Calculated properties

When the (2 1 1) facet of tetragonal Sc3Si2 (space group P4/mbm) is calculated with DFT (r2SCAN), the r2SCAN molecular adsorption energy of NH3 is -1.40 eV.
We ran DFT (r2SCAN) on the (210) surface of La2SnO (space group Pnma) and found that its r2SCAN molecular adsorption energy of NH3 is -0.94 eV.